DFT results

PBEsol run on Ba3 Ir1 O6 (C2/m, #12), +2.4% biaxial strain in the (010) plane finished: average in-plane stress (tensile positive) = 3.176 GPa
LDA run on Cu3Sn (P63/mmc), -2% biaxial strain in the (0001) plane finished: average in-plane stress (tensile positive) = -3.585 GPa
r2SCAN run on Cd1 Se2 Te2 Zn3 (Pm, #6), -3.6% biaxial strain in the (010) plane, other dimensions held finished: average in-plane stress (tensile positive) = -5.220 GPa
vdW-DF3-opt2 run on Co1 Hf5 Os4 (P4/mmm, #123), +3% biaxial strain in the (001) plane finished: average in-plane stress (tensile positive) = 12.23 GPa